Calculated properties

1. orthorhombic Mn<sub>2</sub>FeSi (space group Pmmm): r2SCAN Mn 3d PDOS at E<sub>F</sub> (states/eV/Mn atom) 0.48, Fe 3d PDOS at E<sub>F</sub> (states/eV/Fe atom) 0.56, Si 3p PDOS at E<sub>F</sub> (states/eV/Si atom) 0.18
2. monoclinic Y<sub>6</sub>PtSe<sub>3</sub>S<sub>2</sub> (space group C2/m): r2SCAN Y 4d PDOS at E<sub>F</sub> (states/eV/Y atom) 0.69, Pt 5d PDOS at E<sub>F</sub> (states/eV/Pt atom) 0.11, Se 4p PDOS at E<sub>F</sub> (states/eV/Se atom) 0.093, S 3p PDOS at E<sub>F</sub> (states/eV/S atom) 0.047
3. La3GeN (space group P4/mbm): r2SCAN+rVV10 La 5d PDOS at E<sub>F</sub> (states/eV/La atom) 0.79, La 4f PDOS at E<sub>F</sub> (states/eV/La atom) 0.077, Ge 4s PDOS at E<sub>F</sub> (states/eV/Ge atom) 0.015, Ge 4p PDOS at E<sub>F</sub> (states/eV/Ge atom) 0.16, N 2p PDOS at E<sub>F</sub> (states/eV/N atom) 0.039
4. CrB-type ThCo: r2SCAN Th 6d PDOS at E<sub>F</sub> (states/eV/Th atom) 0.49, Th 5f PDOS at E<sub>F</sub> (states/eV/Th atom) 0.17, Co 3d PDOS at E<sub>F</sub> (states/eV/Co atom) 0.39
5. Li4Ba3Sn8 (space group C2/m): r2SCAN Ba 5d PDOS at E<sub>F</sub> (states/eV/Ba atom) 0.16, Sn 5s PDOS at E<sub>F</sub> (states/eV/Sn atom) 0.021, Sn 5p PDOS at E<sub>F</sub> (states/eV/Sn atom) 0.16
6. MgZr2N (space group R3m): r2SCAN Zr 4d PDOS at E<sub>F</sub> (states/eV/Zr atom) 0.87, N 2p PDOS at E<sub>F</sub> (states/eV/N atom) 0.089
7. Sr2LaIrO6 (space group R-3): r2SCAN Sr 4d PDOS at E<sub>F</sub> (states/eV/Sr atom) 0.026, La 5d PDOS at E<sub>F</sub> (states/eV/La atom) 0.056, La 4f PDOS at E<sub>F</sub> (states/eV/La atom) 0.021, Ir 5d PDOS at E<sub>F</sub> (states/eV/Ir atom) 0.90, O 2p PDOS at E<sub>F</sub> (states/eV/O atom) 0.10
8. trigonal CaPt<sub>2</sub>O<sub>6</sub> (space group P-31m): r2SCAN Ca 3d PDOS at E<sub>F</sub> (states/eV/Ca atom) 0.087, Pt 5d PDOS at E<sub>F</sub> (states/eV/Pt atom) 1.05, O 2p PDOS at E<sub>F</sub> (states/eV/O atom) 0.55
9. monoclinic K<sub>2</sub>CrNpTe<sub>4</sub> (space group P2/m): r2SCAN+rVV10 Cr 3d PDOS at E<sub>F</sub> (states/eV/Cr atom) 0.44, Np 6d PDOS at E<sub>F</sub> (states/eV/Np atom) 0.092, Np 5f PDOS at E<sub>F</sub> (states/eV/Np atom) 0.41, Te 5s PDOS at E<sub>F</sub> (states/eV/Te atom) 0.012, Te 5p PDOS at E<sub>F</sub> (states/eV/Te atom) 0.14
10. orthorhombic CaPdIn<sub>2</sub> (space group Cmcm): r2SCAN Ca 3d PDOS at E<sub>F</sub> (states/eV/Ca atom) 0.28, Pd 4d PDOS at E<sub>F</sub> (states/eV/Pd atom) 0.15, In 5s PDOS at E<sub>F</sub> (states/eV/In atom) 0.059, In 5p PDOS at E<sub>F</sub> (states/eV/In atom) 0.44
11. tetragonal Ca<sub>2</sub>NiRuSi<sub>2</sub> (space group P-4m2): r2SCAN Ca 3d PDOS at E<sub>F</sub> (states/eV/Ca atom) 0.55, Ni 3d PDOS at E<sub>F</sub> (states/eV/Ni atom) 0.33, Ru 4d PDOS at E<sub>F</sub> (states/eV/Ru atom) 0.62, Si 3p PDOS at E<sub>F</sub> (states/eV/Si atom) 0.33
12. monoclinic Ba<sub>5</sub>LaSe<sub>6</sub> (space group C2/m): r2SCAN+rVV10 Ba 5d PDOS at E<sub>F</sub> (states/eV/Ba atom) 0.40, La 5d PDOS at E<sub>F</sub> (states/eV/La atom) 0.58, La 4f PDOS at E<sub>F</sub> (states/eV/La atom) 0.091, Se 4p PDOS at E<sub>F</sub> (states/eV/Se atom) 0.024
13. monoclinic UHfSe<sub>4</sub> (space group C2/m): r2SCAN+rVV10 U 6d PDOS at E<sub>F</sub> (states/eV/U atom) 0.087, U 5f PDOS at E<sub>F</sub> (states/eV/U atom) 1.66, Hf 5d PDOS at E<sub>F</sub> (states/eV/Hf atom) 0.28, Se 4p PDOS at E<sub>F</sub> (states/eV/Se atom) 0.048
14. tetragonal Sc<sub>2</sub>TaRu<sub>3</sub> (space group P4/mmm): r2SCAN Sc 3d PDOS at E<sub>F</sub> (states/eV/Sc atom) 0.22, Ta 5d PDOS at E<sub>F</sub> (states/eV/Ta atom) 0.13, Ru 4d PDOS at E<sub>F</sub> (states/eV/Ru atom) 0.16
15. Pd2AgGa8 (space group C2/m): r2SCAN Pd 4d PDOS at E<sub>F</sub> (states/eV/Pd atom) 0.18, Ag 4d PDOS at E<sub>F</sub> (states/eV/Ag atom) 0.051, Ga 4s PDOS at E<sub>F</sub> (states/eV/Ga atom) 0.087, Ga 4p PDOS at E<sub>F</sub> (states/eV/Ga atom) 0.22
16. tetragonal Au<sub>12</sub>In<sub>3</sub>Al (space group P4/mmm): r2SCAN Au 5d PDOS at E<sub>F</sub> (states/eV/Au atom) 0.097, In 5s PDOS at E<sub>F</sub> (states/eV/In atom) 0.13, In 5p PDOS at E<sub>F</sub> (states/eV/In atom) 0.44, Al 3p PDOS at E<sub>F</sub> (states/eV/Al atom) 0.45
17. hexagonal Ca<sub>3</sub>CoGa<sub>3</sub>Ge<sub>2</sub> (space group P-62m): r2SCAN Ca 3d PDOS at E<sub>F</sub> (states/eV/Ca atom) 0.21, Co 3d PDOS at E<sub>F</sub> (states/eV/Co atom) 0.56, Ga 4s PDOS at E<sub>F</sub> (states/eV/Ga atom) 0.047, Ga 4p PDOS at E<sub>F</sub> (states/eV/Ga atom) 0.24, Ge 4s PDOS at E<sub>F</sub> (states/eV/Ge atom) 0.008, Ge 4p PDOS at E<sub>F</sub> (states/eV/Ge atom) 0.37
18. orthorhombic Ni<sub>2</sub>RhGe (space group Fmmm): r2SCAN Ni 3d PDOS at E<sub>F</sub> (states/eV/Ni atom) 0.63, Rh 4d PDOS at E<sub>F</sub> (states/eV/Rh atom) 0.56, Ge 4s PDOS at E<sub>F</sub> (states/eV/Ge atom) 0.052, Ge 4p PDOS at E<sub>F</sub> (states/eV/Ge atom) 0.085
19. LaAu2 (space group I41/amd): r2SCAN La 5d PDOS at E<sub>F</sub> (states/eV/La atom) 0.74, La 4f PDOS at E<sub>F</sub> (states/eV/La atom) 0.11, Au 5d PDOS at E<sub>F</sub> (states/eV/Au atom) 0.050
20. Zr3Co8Pt (space group R3m): r2SCAN Zr 4d PDOS at E<sub>F</sub> (states/eV/Zr atom) 0.66, Co 3d PDOS at E<sub>F</sub> (states/eV/Co atom) 0.77, Pt 5d PDOS at E<sub>F</sub> (states/eV/Pt atom) 0.29
21. cubic Gd<sub>3</sub>ZrO (space group Pm-3m): r2SCAN Gd 5d PDOS at E<sub>F</sub> (states/eV/Gd atom) 0.76, Gd 4f PDOS at E<sub>F</sub> (states/eV/Gd atom) 0.050, Zr 4d PDOS at E<sub>F</sub> (states/eV/Zr atom) 1.36, O 2p PDOS at E<sub>F</sub> (states/eV/O atom) 0.050
22. Ti3Se2S4 (space group P3m1): r2SCAN+rVV10 Ti 3d PDOS at E<sub>F</sub> (states/eV/Ti atom) 0.24, Se 4p PDOS at E<sub>F</sub> (states/eV/Se atom) 0.062, S 3p PDOS at E<sub>F</sub> (states/eV/S atom) 0.040
23. rhombohedral Ca<sub>3</sub>Mg<sub>2</sub>Zn<sub>7</sub> (space group R-3m): r2SCAN Ca 3d PDOS at E<sub>F</sub> (states/eV/Ca atom) 0.65, Zn 3d PDOS at E<sub>F</sub> (states/eV/Zn atom) 0.007
24. EuPdCd (space group Pnma): r2SCAN Eu 5d PDOS at E<sub>F</sub> (states/eV/Eu atom) 0.56, Eu 4f PDOS at E<sub>F</sub> (states/eV/Eu atom) 0.51, Pd 4d PDOS at E<sub>F</sub> (states/eV/Pd atom) 0.12, Cd 4d PDOS at E<sub>F</sub> (states/eV/Cd atom) 0.007
25. D0c Pt<sub>3</sub>Al: r2SCAN Pt 5d PDOS at E<sub>F</sub> (states/eV/Pt atom) 0.56, Al 3p PDOS at E<sub>F</sub> (states/eV/Al atom) 0.072
26. orthorhombic TmAsSe (space group Pnma): r2SCAN Tm 5d PDOS at E<sub>F</sub> (states/eV/Tm atom) 0.003, As 4s PDOS at E<sub>F</sub> (states/eV/As atom) 0.003, As 4p PDOS at E<sub>F</sub> (states/eV/As atom) 0.018, Se 4p PDOS at E<sub>F</sub> (states/eV/Se atom) 0.002
27. tetragonal TiNbNiAu (space group P4mm): r2SCAN Ti 3d PDOS at E<sub>F</sub> (states/eV/Ti atom) 0.57, Nb 4d PDOS at E<sub>F</sub> (states/eV/Nb atom) 0.53, Ni 3d PDOS at E<sub>F</sub> (states/eV/Ni atom) 0.31, Au 5d PDOS at E<sub>F</sub> (states/eV/Au atom) 0.050
28. monoclinic Sr<sub>8</sub>PtAgAu<sub>2</sub> (space group P2/m): r2SCAN Sr 4d PDOS at E<sub>F</sub> (states/eV/Sr atom) 0.46, Pt 5d PDOS at E<sub>F</sub> (states/eV/Pt atom) 0.047, Ag 4d PDOS at E<sub>F</sub> (states/eV/Ag atom) 0.011, Au 5d PDOS at E<sub>F</sub> (states/eV/Au atom) 0.018
29. cubic MnIrCuGa (space group F-43m): r2SCAN Mn 3d PDOS at E<sub>F</sub> (states/eV/Mn atom) 0.30, Ir 5d PDOS at E<sub>F</sub> (states/eV/Ir atom) 0.36, Cu 3d PDOS at E<sub>F</sub> (states/eV/Cu atom) 0.096, Ga 4s PDOS at E<sub>F</sub> (states/eV/Ga atom) 0.032, Ga 4p PDOS at E<sub>F</sub> (states/eV/Ga atom) 0.29
30. cubic Gd<sub>4</sub>MgRh (space group F-43m): r2SCAN Gd 5d PDOS at E<sub>F</sub> (states/eV/Gd atom) 0.72, Gd 4f PDOS at E<sub>F</sub> (states/eV/Gd atom) 0.022, Rh 4d PDOS at E<sub>F</sub> (states/eV/Rh atom) 0.15
31. monoclinic Ni<sub>5</sub>Si (space group Cm): r2SCAN Ni 3d PDOS at E<sub>F</sub> (states/eV/Ni atom) 1.20, Si 3p PDOS at E<sub>F</sub> (states/eV/Si atom) 0.22
32. monoclinic Ba<sub>3</sub>IrIn<sub>2</sub> (space group C2/c): r2SCAN Ba 5d PDOS at E<sub>F</sub> (states/eV/Ba atom) 0.55, Ir 5d PDOS at E<sub>F</sub> (states/eV/Ir atom) 0.53, In 5s PDOS at E<sub>F</sub> (states/eV/In atom) 0.022, In 5p PDOS at E<sub>F</sub> (states/eV/In atom) 0.81